{"formula": "diiron silicide (Fe2Si)", "sg": "P-3m1", "xc": "DFT (r2SCAN)", "modulus of the electron spin polarization P(E_F) [%]": 80}
{"formula": "NpRh2Ge2", "sg": "I4/mmm", "xc": "DFT (r2SCAN)", "modulus of the electron spin polarization P(E_F) [%]": 13}
{"formula": "NpReB4", "sg": "Cmmm", "xc": "DFT (r2SCAN)", "modulus of the electron spin polarization P(E_F) [%]": 0.0}
{"formula": "Co3O5B", "sg": "P2/m", "xc": "r²SCAN+U", "modulus of the electron spin polarization P(E_F) [%]": 68}
{"formula": "FeMnLaSi2", "sg": "I-4m2", "xc": "DFT (r2SCAN)", "modulus of the electron spin polarization P(E_F) [%]": 40}
{"formula": "trititanium pentaoxide (Ti3O5)", "sg": "C2/m", "xc": "DFT (r2SCAN)", "remark": "the magnetic order is undecided", "modulus of the electron spin polarization P(E_F) [%]": 24}